First-principles data

Within r2SCAN, monoclinic Al3AgMg (#11) is found to have a 4d-projected local density of states at the Fermi level per eV per silver atom of 0.041 and a 3p-projected local density of states at the Fermi level per eV per aluminum atom of 0.26.
Within r2SCAN, GaAl3 (I4/mmm) is found to have a 4s-projected local density of states at the Fermi level per eV per gallium atom of 0.12, a 4p-projected local density of states at the Fermi level per eV per gallium atom of 0.22 and a 3p-projected local density of states at the Fermi level per eV per aluminum atom of 0.23.
YZr2Cu4Ge4 (Immm) was studied in r2SCAN, where its 4d-projected local density of states at the Fermi level per eV per yttrium atom equals 0.63, its 4d-projected local density of states at the Fermi level per eV per zirconium atom equals 1.05, its 3d-projected local density of states at the Fermi level per eV per copper atom equals 0.094, its 4s-projected local density of states at the Fermi level per eV per germanium atom equals 0.018 and its 4p-projected local density of states at the Fermi level per eV per germanium atom equals 0.16.
orthorhombic Ru6Ta5Ge (#71) was studied in r2SCAN, where its 5d-projected local density of states at the Fermi level per eV per tantalum atom equals 0.83, its 4d-projected local density of states at the Fermi level per eV per ruthenium atom equals 0.65, its 4s-projected local density of states at the Fermi level per eV per germanium atom equals 0.076 and its 4p-projected local density of states at the Fermi level per eV per germanium atom equals 0.31.
Within r2SCAN, tetragonal Ru3Sc4Si (#123) is found to have a 3d-projected local density of states at the Fermi level per eV per scandium atom of 0.42, a 4d-projected local density of states at the Fermi level per eV per ruthenium atom of 0.34 and a 3p-projected local density of states at the Fermi level per eV per silicon atom of 0.33.
tetragonal Rh2NiMgN (#123) was studied in r2SCAN, where its 3d-projected local density of states at the Fermi level per eV per nickel atom equals 0.65, its 4d-projected local density of states at the Fermi level per eV per rhodium atom equals 0.82 and its 2p-projected local density of states at the Fermi level per eV per nitrogen atom equals 0.52.
Within r2SCAN+rVV10, rhombohedral Sn2HgAs2 (#166) is found to have a 5d-projected local density of states at the Fermi level per eV per mercury atom of 0.019, a 5s-projected local density of states at the Fermi level per eV per tin atom of 0.086, a 5p-projected local density of states at the Fermi level per eV per tin atom of 0.23, a 4s-projected local density of states at the Fermi level per eV per arsenic atom of 0.027 and a 4p-projected local density of states at the Fermi level per eV per arsenic atom of 0.28.
Within r2SCAN, tetragonal Zn3AuBa2Ge4 (#115) is found to have a 5d-projected local density of states at the Fermi level per eV per barium atom of 0.26, a 5d-projected local density of states at the Fermi level per eV per gold atom of 0.15, a 3d-projected local density of states at the Fermi level per eV per zinc atom of 0.013, a 4s-projected local density of states at the Fermi level per eV per germanium atom of 0.029 and a 4p-projected local density of states at the Fermi level per eV per germanium atom of 0.47.
Within r2SCAN, tetragonal GaZn4La2Ge3 (#115) is found to have a 5d-projected local density of states at the Fermi level per eV per lanthanum atom of 0.30, a 4f-projected local density of states at the Fermi level per eV per lanthanum atom of 0.081, a 3d-projected local density of states at the Fermi level per eV per zinc atom of 0.006, a 4s-projected local density of states at the Fermi level per eV per gallium atom of 0.039, a 4p-projected local density of states at the Fermi level per eV per gallium atom of 0.24 and a 4s-projected local density of states at the Fermi level per eV per germanium atom of 0.030.
Within r2SCAN, La2Ir2In (C2/c) is found to have a 5d-projected local density of states at the Fermi level per eV per lanthanum atom of 0.53, a 4f-projected local density of states at the Fermi level per eV per lanthanum atom of 0.069, a 5d-projected local density of states at the Fermi level per eV per iridium atom of 0.47, a 5s-projected local density of states at the Fermi level per eV per indium atom of 0.042 and a 5p-projected local density of states at the Fermi level per eV per indium atom of 0.44.
rhombohedral InRu4Zr3 (#166) was studied in r2SCAN, where its 4d-projected local density of states at the Fermi level per eV per zirconium atom equals 0.33, its 4d-projected local density of states at the Fermi level per eV per ruthenium atom equals 0.37, its 5s-projected local density of states at the Fermi level per eV per indium atom equals 0.089 and its 5p-projected local density of states at the Fermi level per eV per indium atom equals 0.30.
cubic ZnCuZrSc (#216) was studied in r2SCAN, where its 3d-projected local density of states at the Fermi level per eV per scandium atom equals 0.90, its 4d-projected local density of states at the Fermi level per eV per zirconium atom equals 1.05, its 3d-projected local density of states at the Fermi level per eV per copper atom equals 0.15 and its 3d-projected local density of states at the Fermi level per eV per zinc atom equals 0.014.
Within r2SCAN, Pt7Zn3 (C2/m) is found to have a 5d-projected local density of states at the Fermi level per eV per platinum atom of 0.75 and a 3d-projected local density of states at the Fermi level per eV per zinc atom of 0.010.
Within r2SCAN+rVV10, tetragonal VSrP (#129) is found to have a 4d-projected local density of states at the Fermi level per eV per strontium atom of 0.18, a 3d-projected local density of states at the Fermi level per eV per vanadium atom of 0.30 and a 3p-projected local density of states at the Fermi level per eV per phosphorus atom of 0.024.
Ca2Ir2Sn (Immm) was studied in r2SCAN, where its 3d-projected local density of states at the Fermi level per eV per calcium atom equals 0.20, its 5d-projected local density of states at the Fermi level per eV per iridium atom equals 0.41, its 5s-projected local density of states at the Fermi level per eV per tin atom equals 0.022 and its 5p-projected local density of states at the Fermi level per eV per tin atom equals 0.50.
La2MgAg3In4 (P-4m2) was studied in r2SCAN, where its 5d-projected local density of states at the Fermi level per eV per lanthanum atom equals 1.10, its 4f-projected local density of states at the Fermi level per eV per lanthanum atom equals 0.11, its 4d-projected local density of states at the Fermi level per eV per silver atom equals 0.078, its 5s-projected local density of states at the Fermi level per eV per indium atom equals 0.034 and its 5p-projected local density of states at the Fermi level per eV per indium atom equals 0.64.